Calculated properties

compound; space group; case; theory; W_adh with Al(001) (DFT, r²SCAN) [J/m^2]; adhesion-to-cohesion ratio for contact with aluminum (001) at the r²SCAN level; r²SCAN-calculated excess energy per unit area of the interface with Al(001) [J/m^2]
La2Th2O7; R-3m; partner: Al(001); DFT-r2SCAN; 0.76; 0.35; 1.16